Simulation summary

According to DFT (r2SCAN), the Y-Pt-In-Sn compound Y2Pt4InSn3 (P-4m2, tetragonal) has a maximum ρλ over the transport axes of 20.6 ×10⁻¹⁶ Ω m².

At the DFT (r2SCAN) level, the Ba-Zn-In compound Ba2Zn5In (Cmcm, orthorhombic) shows a maximum ρλ over the transport axes of 30.7 ×10⁻¹⁶ Ω m².

According to DFT (r2SCAN), the Hf-Zr-In compound Hf2ZrIn (I4/mmm, tetragonal) has a maximum ρλ over the transport axes of 45.2 ×10⁻¹⁶ Ω m².

According to DFT (r2SCAN), Nb4C2SbP (P-6m2) has a maximum ρλ over the transport axes of 13.5 ×10⁻¹⁶ Ω m².

At the DFT (r2SCAN) level, YbNiGa4 (Cmcm) shows a maximum ρλ over the transport axes of 31.0 ×10⁻¹⁶ Ω m².

According to DFT (r2SCAN), copper manganese indium sulfide (CuMnIn4S8) (R3m, rhombohedral) has a maximum ρλ over the transport axes of 265 ×10⁻¹⁶ Ω m² and a spin polarisation of the current of 100 %.

According to DFT (r2SCAN), the Mg-In-Ga compound Mg3InGa3 (C2/m, monoclinic) has a maximum ρλ over the transport axes of 24.4 ×10⁻¹⁶ Ω m².

At the DFT (r2SCAN) level, Ni5Si (Cm) shows a maximum ρλ over the transport axes of 11.4 ×10⁻¹⁶ Ω m² and a spin polarisation of the current of 43 %.

At the r2SCAN+rVV10 level, Hf2TaSe6 (C2/m) shows a maximum ρλ over the transport axes of 226 ×10⁻¹⁶ Ω m².

According to DFT (r2SCAN), the Mg-Pd-Al compound Mg2Pd5Al (Pbam, orthorhombic) has a maximum ρλ over the transport axes of 20.9 ×10⁻¹⁶ Ω m².

According to DFT (r2SCAN), EuIn2 (P63/mmc) has a maximum ρλ over the transport axes of 141 ×10⁻¹⁶ Ω m² and a spin polarisation of the current of 39 %.

According to DFT (r2SCAN), cobalt zinc germanide (Co6Zn5Ge) (P2/m, monoclinic) has a maximum ρλ over the transport axes of 14.0 ×10⁻¹⁶ Ω m² and a spin polarisation of the current of 65 %.

At the DFT (r2SCAN) level, the Y-Ni-Pt-Al compound Y2Ni2Pt5Al (P4/mbm, tetragonal) shows a maximum ρλ over the transport axes of 21.4 ×10⁻¹⁶ Ω m² and a spin polarisation of the current of 3 %.

At the DFT (r2SCAN) level, the Mg-Pt-Au compound Mg2Pt5Au (Pbam, orthorhombic) shows a maximum ρλ over the transport axes of 12.4 ×10⁻¹⁶ Ω m².

At the r2SCAN+U level, Cu2V3Sb(PO4)6 (P1) shows a maximum ρλ over the transport axes of 594 ×10⁻¹⁶ Ω m² and a spin polarisation of the current of 100 %.

At the DFT (r2SCAN) level, the Ba-Ca-Au compound BaCa4Au5 (P4/mmm, tetragonal) shows a maximum ρλ over the transport axes of 18.1 ×10⁻¹⁶ Ω m².

At the DFT (r2SCAN) level, hafnium titanium indium carbide (HfTi2InC) (P4/mmm, tetragonal) shows a maximum ρλ over the transport axes of 21.5 ×10⁻¹⁶ Ω m² and a spin polarisation of the current of -20 %.

At the DFT (r2SCAN) level, yttrium nickel gallium germanide (Y2Ni3GaGe4) (P-4m2, tetragonal) shows a maximum ρλ over the transport axes of 30.6 ×10⁻¹⁶ Ω m².

At the DFT (r2SCAN) level, the Hf-Cu-Sn compound Hf5CuSn3 (P6_3/mcm, hexagonal) shows a maximum ρλ over the transport axes of 30.2 ×10⁻¹⁶ Ω m².

According to DFT (r2SCAN), the Au-Al compound Au5Al2 (C2/c, monoclinic) has a maximum ρλ over the transport axes of 14.7 ×10⁻¹⁶ Ω m².

According to DFT (r2SCAN), barium rhodium gold phosphide (BaRhAuP) (P4/nmm, tetragonal) has a maximum ρλ over the transport axes of 52.3 ×10⁻¹⁶ Ω m².

According to DFT (r2SCAN), the Hf-Zn compound Hf2Zn (I4/mcm, tetragonal) has a maximum ρλ over the transport axes of 19.6 ×10⁻¹⁶ Ω m².

According to DFT (r2SCAN), the Hg-In compound HgIn (R-3m, rhombohedral) has a maximum ρλ over the transport axes of 8.98 ×10⁻¹⁶ Ω m².

At the DFT (r2SCAN) level, CaPd3Sn2 (Pnma) shows a maximum ρλ over the transport axes of 35.8 ×10⁻¹⁶ Ω m².

According to DFT (r2SCAN), La5Fe2B6 (R-3m) has a maximum ρλ over the transport axes of 52.6 ×10⁻¹⁶ Ω m².

At the DFT (r2SCAN) level, the Ti-V-Mo compound Ti2VMo5 (I4/mmm, tetragonal) shows a maximum ρλ over the transport axes of 5.68 ×10⁻¹⁶ Ω m².

At the DFT (r2SCAN) level, the Mg-Pd-Bi compound Mg3PdBi (P2_1/m, monoclinic) shows a maximum ρλ over the transport axes of 38.2 ×10⁻¹⁶ Ω m².

At the DFT (r2SCAN) level, barium zirconium nitride (BaZr2N3) (Immm, orthorhombic) shows a maximum ρλ over the transport axes of 33.5 ×10⁻¹⁶ Ω m².

According to DFT (r2SCAN), the Nb-Ni-Zn compound NbNi3Zn2 (P4/mmm, tetragonal) has a maximum ρλ over the transport axes of 12.6 ×10⁻¹⁶ Ω m².

At the r2SCAN+rVV10 level, lanthanum silver telluride (La5AgTe4) (Immm, orthorhombic) shows a maximum ρλ over the transport axes of 71.5 ×10⁻¹⁶ Ω m².

At the DFT (r2SCAN) level, the Nb-Rh-In compound Nb2Rh2In (P4/mbm, tetragonal) shows a maximum ρλ over the transport axes of 16.4 ×10⁻¹⁶ Ω m².

According to DFT (r2SCAN), Ba3Au4Al2 (C2/m) has a maximum ρλ over the transport axes of 49.6 ×10⁻¹⁶ Ω m².